Calculated properties

Calculations on CaAl2Si2-type BaCd2As2 (P-3m1) with r²SCAN + SOC yield a valence split off energy of 0.28 eV, a valence spin splitting of 0.00 meV, a valence spin splitting coefficient α of 0.00 eV Å, a conduction spin splitting of 0.00 meV and a conduction spin splitting coefficient α of 0.00 eV Å.
Calculations on C2 O6 Pu1 Rb1 (No. 15) with r²SCAN+U yield a largest spin moment within a sphere of 4.48 μB.
With r²SCAN+rVV10, we obtain for trigonal CaMg2Sb2(0001) grown on trigonal Ge2Sb2Te5(0001) a work of separation of 0.39 J/m², a shortest distance across of 2.93 Å and an interface dipole of -0.07 eV.
Calculations on ordered In0.75Al0.25As (No. 25) with MS0 yield a volume of 27 Å³/atom.
With r²SCAN, we obtain for ordered CuIn0.5Al0.5Se1.5S0.5 (No. 1) an isochoric specific heat at 298 K of 0.344 J/(g K).
With LDA, we obtain for LaAuZnSb2 (P3m1) (on the lattice of LaAuZnAs2) a calculated band gap of 0.0 eV.
Calculations on Y2VO5 (C2/c) with r²SCAN+U yield an isochoric specific heat at 298 K of 0.503 J/(g K).
With HSE12s, we obtain for the point defect Se(Te) in In1 Ni5 Te1 (No. 123) (on 1 of 4 sublattice sites) a density of states within about 0.4 eV of the Fermi level of 0.343 states/eV per atom.
With r²SCAN+rVV10, we obtain for La1 Se4 Sn2 (No. 63) a colour CIELAB (L*) of 72, a colour CIELAB (a*) of -5, a colour CIELAB (b*) of 0.00 and a colour CIELAB (C*) of 5.
With r²SCAN with HSE06 band edges, we obtain for the point defect Ti(i) in ordered Zr0.5Ti0.5O2 (No. 13) (remark: further charges may be stable) an emission width at 300 K (hole capture at charge +3) of 0.60 eV.
Calculations on full-Heusler Pd2MnSn with r²SCAN yield an absorption of a small sphere in water (400 to 700 nm) of 25 μm²/μm³ and an absorption of a small sphere in water (700 to 1350 nm) of 7.2 μm²/μm³.
With r²SCAN, we obtain for Ir1 Pd2 Y5 (No. 55) a states at Fermi level with spin-orbit coupling of 0.75 per eV per atom.